First-principles data

cubic ScSe(100) on a cubic GeTe(100) substrate | r2SCAN+rVV10 (remark: this method failed a lab check: work of separation) | W_sep: 0.66 J/m2